DFT results

compound  space group  system  functional  Seebeck coefficient at 600 K (doping 1e+18 per cm³) [μV/K]  Seebeck coefficient at 600 K (doping 1e+19 per cm³) [μV/K]  Seebeck coefficient at 600 K (doping 1e+20 per cm³) [μV/K]  Seebeck coefficient at 600 K (doping 1e+21 per cm³) [μV/K]
Na2TiO3  C2/c  mobile electrons  r2SCAN + spin-orbit coupling  -764  -566  -368  -178